At the r2SCAN meta-GGA level, cubic TiN (titanium(III) nitride) (space group Fm-3m) (on the lattice of HfN) shows an average DOS within approximately ±0.2 eV of the Fermi level of 0.556 states/eV per atom and a Fermi-surface average of v_F of 5.719 10⁵ m/s.
At the GGA-PBEsol level, monoclinic BaNi2As2 (space group C2/m) (+1.2% biaxial strain in the (001) plane) shows an average DOS within approximately ±0.2 eV of the Fermi level of 0.718 states/eV per atom, an E_strain of 2.207 meV per atom and an average in-plane stress (tensile positive) of 1.496 GPa.
According to GGA-PBE, AlB2-type yttrium diboride has an average DOS within approximately ±0.2 eV of the Fermi level of 0.323 states/eV per atom and a Fermi-surface average of v_F of 6.062 10⁵ m/s.
According to revPBE, tetragonal ZrTi2NbN4 (space group P4mm) has an average DOS within approximately ±0.2 eV of the Fermi level of 0.431 states/eV per atom.
According to WC, rhombohedral VNbCN (space group R3m) has an average DOS within approximately ±0.2 eV of the Fermi level of 0.422 states/eV per atom and a Fermi-surface average of v_F of 4.670 10⁵ m/s.
At the GGA-PBE level, monoclinic PdNi3SiGe3 (space group Pm) (+1.12% shear strain between [001] and [010]) shows an average DOS within approximately ±0.2 eV of the Fermi level of 0.308 states/eV per atom.
At the GGA-PBE level, tetragonal WMo3 (space group P4/mmm) shows an average DOS within approximately ±0.2 eV of the Fermi level of 0.542 states/eV per atom and a Fermi-surface average of v_F of 4.799 10⁵ m/s.
According to GGA-PBE, rhombohedral Ca2N (calcium subnitride) (space group R-3m) has an average DOS within approximately ±0.2 eV of the Fermi level of 0.293 states/eV per atom and a Fermi-surface average of v_F of 4.722 10⁵ m/s.
At the DFT-LDA level, hcp Mg (space group P63/mmc) (at 0.5 GPa) (remark: doubtful) shows an average DOS within approximately ±0.2 eV of the Fermi level of 0.352 states/eV per atom.
At the r2SCAN meta-GGA level, cubic LiCu2Si (space group Fm-3m) (on the lattice of LiCu2Ge) shows an average DOS within approximately ±0.2 eV of the Fermi level of 0.227 states/eV per atom and a Fermi-surface average of v_F of 10.73 10⁵ m/s.
At the GGA-PBEsol level, cubic TaW7 (space group Im-3m) shows an average DOS within approximately ±0.2 eV of the Fermi level of 0.419 states/eV per atom, a Hill-averaged shear modulus G_H of 153.0 GPa, a Young's modulus (Voigt–Reuss–Hill average) of 394.2 GPa, a single-crystal elastic constant C11 of 536.1 GPa, a single-crystal elastic constant C12 of 197.7 GPa and a single-crystal elastic constant C44 of 143.0 GPa.
At the rSCAN level, fluorite-type LuH2 (space group Fm-3m) shows an average DOS within approximately ±0.2 eV of the Fermi level of 0.179 states/eV per atom and a Fermi-surface average of v_F of 7.737 10⁵ m/s.
At the GGA-PBEsol level, rhombohedral VZrC2 (space group R-3m) shows an average DOS within approximately ±0.2 eV of the Fermi level of 0.433 states/eV per atom, a Fermi-surface average of v_F of 4.098 10⁵ m/s, an isotropically averaged Drude plasma energy of 4.520 eV, a ħω_p,ab of 4.193 eV, a free-carrier plasma energy in the c direction of 5.110 eV and a directionally averaged resistivity–mean free path product of 11.22 10⁻¹⁶ Ω m².
According to PBE+D3(BJ), a nanosheet of NbSeTe (two layers, parallel, Se over Te) has an average DOS within approximately ±0.2 eV of the Fermi level of 1.035 states/eV per atom and a bilayer E_bind per unit area of 0.405 J m-2.
According to GGA-PBEsol, Ge2SbGaTe5 (space group P3m1) (-0.8% biaxial strain in the (0001) plane) has an average DOS within approximately ±0.2 eV of the Fermi level of 0.318 states/eV per atom.
At the GGA-PBE level, cubic Zr3Sc (space group Pm-3m) shows an average DOS within approximately ±0.2 eV of the Fermi level of 1.417 states/eV per atom and a Fermi-surface average of v_F of 3.647 10⁵ m/s.
According to DFT-LDA, PdIn (space group Pm-3m) has an average DOS within approximately ±0.2 eV of the Fermi level of 0.362 states/eV per atom and a Fermi-surface average of v_F of 9.688 10⁵ m/s.
According to GGA-PBE, MoB (space group Cmcm) (on the lattice of NbB) has an average DOS within approximately ±0.2 eV of the Fermi level of 0.533 states/eV per atom and a Fermi-surface average of v_F of 5.022 10⁵ m/s.
According to GGA-PBEsol, breithauptite (nickel monoantimonide) (+3% uniaxial strain along [0001]) has an average DOS within approximately ±0.2 eV of the Fermi level of 0.474 states/eV per atom, a Fermi-surface average of v_F of 6.486 10⁵ m/s, an isotropically averaged Drude plasma energy of 6.462 eV, a ħω_p,ab of 6.606 eV, a free-carrier plasma energy in the c direction of 6.165 eV and a directionally averaged resistivity–mean free path product of 9.551 10⁻¹⁶ Ω m².
At the PBE+rVV10L level, hexagonal TaWMoP3 (space group P-6) shows an average DOS within approximately ±0.2 eV of the Fermi level of 0.332 states/eV per atom.
According to WC, hexagonal TiWAlC (space group P63mc) has an average DOS within approximately ±0.2 eV of the Fermi level of 0.424 states/eV per atom.
According to vdW-DF2, alpha-titanium (space group P63/mmc) has an average DOS within approximately ±0.2 eV of the Fermi level of 1.155 states/eV per atom and a Fermi-surface average of v_F of 2.433 10⁵ m/s.
At the GGA-PBE level, hexagonal close-packed elemental sodium shows an average DOS within approximately ±0.2 eV of the Fermi level of 0.440 states/eV per atom, a Fermi-surface average of v_F of 11.23 10⁵ m/s, a Hill-averaged shear modulus G_H of 4.04 GPa, a Young's modulus (Voigt–Reuss–Hill average) of 10.46 GPa, a single-crystal elastic constant C11 of 14.27 GPa and a single-crystal elastic constant C12 of 6.40 GPa. Measurements on Na (Im-3m) find a shear modulus of 2.53 GPa. Measurements on Na (bcc, Im-3m) find a Young's modulus of 6.79 GPa.
At the vdW-DF-cx level, NiAs-type zirconium monotelluride shows an average DOS within approximately ±0.2 eV of the Fermi level of 0.387 states/eV per atom.